{"formula": "monoclinic Bi3La4Sb", "sg": "P2/c, monoclinic", "xc": "r2SCAN+rVV10", "unit cell volume (Z = 2) [Å³]": 575.2}
{"formula": "tetragonal InW3", "sg": "P4/mmm, tetragonal", "xc": "rev-vdW-DF2", "volume of the conventional unit cell [Å³]": 68.23, "number of atoms in the cell": 4, "volume per atom [Å³]": 17.06}
{"formula": "ZrV2O5", "sg": "Cc", "xc": "r2SCAN+U", "cell volume (32 atoms) [Å³]": 363.2, "volume per atom [Å³]": 11.35}
{"formula": "triclinic C11H20N2S3", "sg": "P1, triclinic", "xc": "rVV10", "cell volume [Å³]": 350.3, "number of atoms in the cell": 36, "volume per atom [Å³]": 9.732}
{"formula": "trigonal HfSe2TaTe2", "sg": "P-3m1, trigonal", "xc": "rVV10", "volume of the unit cell [Å³]": 161.1, "number of formula units Z": 1}
{"formula": "orthorhombic Co3Fe2Ni3", "sg": "Pmmm, orthorhombic", "xc": "MEAM (force field)", "unit-cell volume [Å³]": 90.16, "number of atoms in the cell": 8}
{"formula": "tetragonal F4NaTl", "sg": "P4/mmm, tetragonal", "xc": "r²SCAN", "volume of the unit cell [Å³]": 77.28, "number of formula units Z": 1}
{"formula": "monoclinic O6Te2TiZr3", "sg": "Pm, monoclinic", "xc": "PBE", "cell volume [Å³]": 207.3, "number of formula units Z": 1}
{"formula": "(AsCl3)(BrCl)(Cl2)", "sg": "P-1", "xc": "r2SCAN+rVV10", "cell volume [Å³]": 469.6, "number of atoms in the cell": 16}
{"formula": "orthorhombic GeInLa3", "sg": "Fmmm, orthorhombic", "xc": "r²SCAN", "cell volume [Å³]": 1209, "number of atoms in the cell": 40, "volume per atom [Å³]": 30.23}
{"formula": "B1 CaTe", "xc": "LDA", "conventional cell volume (8 atoms) [Å³]": 240.9, "volume per atom [Å³]": 30.11}
{"formula": "magnesite (CMgO3)", "xc": "PBE0", "volume of the conventional unit cell (hexagonal axes, Z = 6) [Å³]": 279.9}
{"formula": "cubic Ge3V", "sg": "Pm-3n, cubic", "xc": "PW91", "conventional cell volume [Å³]": 133.2, "number of atoms in the cell": 8}
{"formula": "monoclinic C2La6NSe3", "sg": "C2/m, monoclinic", "xc": "r²SCAN", "cell volume (Z = 2) [Å³]": 581.0}
{"formula": "monoclinic SbTe2Zn3", "sg": "Cc, monoclinic", "xc": "r2SCAN+rVV10", "unit cell volume (24 atoms) [Å³]": 666.5, "volume per atom [Å³]": 27.77}
{"formula": "rhombohedral AgGa2La", "sg": "R-3m, rhombohedral", "xc": "HSE06", "cell volume V (hexagonal axes) [Å³]": 273.5, "number of atoms in the cell": 12}